Computed values

VMnFeMg (space group P-43m)
functional: r2SCAN
remark: doubtful
volume of the unit cell (Z = 4): 239.4 Å³

Cu2HgSnSeS3 (space group Cm)
functional: r2SCAN
cell volume (16 atoms): 354.3 Å³
volume per atom: 22.15 Å³

LuZr3 (space group Pmm2)
functional: MACE-MPA-0 (machine-learned potential)
unit-cell volume (4 atoms): 97.50 Å³

Ba2LaNbO6 (space group C2/m)
functional: r2SCAN
unit cell volume: 323.8 Å³
number of atoms in the cell: 20